Crystal, Space group, System, Method, Result
MoPtGa, "Cmmm, orthorhombic", -1% axial strain in the [100] direction, DFT (r2SCAN), longest Mo bond length in the first coordination shell 2.942 angstrom; average transverse strain 0.475 %
TiMo₃Se₅Te₃, "Cm, monoclinic", +1.5% (100) biaxial strain, r²SCAN+D3(BJ), longest Mo bond length in the first coordination shell 2.787 angstrom; strain component in the direction normal to (100) -0.894 %